First-principles data

Q: What does PBE give for FeIn2Zr6 (P-62m)?
A: The magnetic moment is 0.00 μB/formula unit.

Q: What does r2SCAN give for AsBiMnO5 (P-1)?
A: The net magnetic moment is 0.00 μB per formula unit.

Task: estimate the r2SCAN+rVV10 result for CsNi2Sb2 (I4/mmm).
Answer: total magnetic moment per formula unit 0.00 μB

Task: estimate the r2SCAN+U result for FeMg3O4 (I4/mmm).
Answer: net moment per formula unit 0.00 μB

Task: estimate the r2SCAN result for C6Cr2FeSb2Te2 (P-3m1) (remark: the magnetic order is undecided).
Answer: net moment per formula unit 9.13 μB

Q: What does r2SCAN+rVV10 give for InPdPr (P-62m) (remark: 4f moments left out)?
A: The net magnetic moment per f.u. is 0.00 μB.

Task: estimate the r2SCAN result for NiOsSi (Pnma).
Answer: net moment per formula unit 0.00 μB

Q: What does r2SCAN give for As2Pd3Rh3Sb (P-62m)?
A: The total spin moment is 0.00 μB/formula unit.

Q: What does r2SCAN give for Al8LuMn4 (I4/mmm)?
A: The total spin moment is 0.00 μB/formula unit.

Task: estimate the r2SCAN result for Cd2MnTe3 (I-4m2).
Answer: net magnetic moment 0.00 μB per formula unit

Task: estimate the r2SCAN result for Ti3NiIr2Zn2Al (Amm2).
Answer: total magnetic moment per formula unit 0.19 μB

Q: What does r2SCAN+U give for Ag3Fe2O5 (C2/m)?
A: The magnetic moment per formula unit is 0.04 μB.

Q: What does r2SCAN give for Hf2N3Ta (P6_3/mmc)?
A: The magnetic moment is 0.00 μB/formula unit.

Task: estimate the r2SCAN+rVV10 result for CsCu2S2TaTe2 (Ama2).
Answer: total spin moment 0.00 μB/formula unit

Task: estimate the PBE result for Ta6Os2PdSe (P4/nmm).
Answer: magnetic moment 0.00 μB per formula unit

Task: estimate the r2SCAN+rVV10 result for Br5CsSr2 (I4/mcm).
Answer: net magnetic moment per f.u. 0.00 μB

Task: estimate the r2SCAN result for Pt2SbTe3 (C2/m).
Answer: total magnetic moment per formula unit 0.00 μB

Task: estimate the r2SCAN+U result for AlO5Ti2 (Cmcm) (remark: the magnetic order is undecided).
Answer: magnetic moment 1.00 μB per formula unit

Q: What does r2SCAN give for BiCs2O4V (C2) (remark: another spin order may be lower)?
A: The magnetic moment is 2.0 μB/formula unit.

Q: What does r2SCAN+rVV10 give for KPSr (Pnma)?
A: The total spin moment is 0.00 μB per formula unit.

Q: What does MS1 give for Na2MnI6 (Fm-3m) (remark: another spin order may be lower)?
A: The total magnetic moment is 3.01 μB per formula unit.

Q: What does PBEsol give for Li2BaGeS4 (I-42m)?
A: The total magnetic moment is 0.00 μB/formula unit.

Q: What does r2SCAN give for BeCl4Li2 (Pnma)?
A: The total magnetic moment per formula unit is 0.00 μB.

Task: estimate the r2SCAN+SOC result for H4NpY (P4/mmm) (remark: another spin order may be lower).
Answer: net magnetic moment 3.83 μB/formula unit